Calculated properties

Br8Fe2Sn in C2/m; r2SCAN+U+rVV10; average spin moment m_s per Fe site including the moments it induces: 5 μB
Cr2MnO8Sb in Cmmm; r2SCAN; average spin moment m_s per Mn site including the moments it induces: 2.79 μB; average spin moment m_s per Cr site including the moments it induces: 2.4 μB
CaO4V2 in C2221; r2SCAN; average spin moment m_s per V site including the moments it induces: 1.87 μB
Br4CuTl2 in P4/mmm; r2SCAN+U+rVV10; average spin moment m_s per Cu site including the moments it induces: 1 μB
Be4MnSe5 in I-4; r2SCAN; average spin moment m_s per Mn site including the moments it induces: 5 μB